DFT results

Y3PdIn5 [P31m], V_Y×, relative to the pure elements, supercell of 27 atoms / GGA-PBEsol / defect formation energy: 3.1 eV
GaAl2N3 [P4/nmm], N_i×, relative to the pure elements, supercell of 48 atoms / r²SCAN / defect formation energy: 4.7 eV
CsBa3Ir6O19 [R3], V_O×, in the oxygen-rich limit / r²SCAN / defect formation energy: 0.2 eV
Co3AuSb12 [R-3], V_Co×, relative to the pure elements, supercell of 32 atoms / PET-OMat-S (machine-learned potential) / defect formation energy: 1.6 eV
rhombohedral BiAlO3 [R3c], V_Al×, in the aluminum-rich limit / r²SCAN / defect formation energy: 10.9 eV
InCr3VTe8 [R3m], v_Te× (next to 2 Cr, 1 In and 1 V), relative to the pure elements, supercell of 26 atoms / PET-OMat-S (machine-learned potential) / defect formation energy: 1.4 eV
Ba3Au4 [R-3], V_Ba×, 28-atom cell, Au-rich growth conditions / r²SCAN / defect formation energy: 0.1 eV
PtPd6Au [P4/mmm], V_Pd× (next to 2 Au, 8 Pd and 2 Pt), relative to the pure elements, supercell of 32 atoms / r²SCAN+SOC (remark: doubtful: it includes the strain energy of another functional's geometry) / defect formation energy: 1.2 eV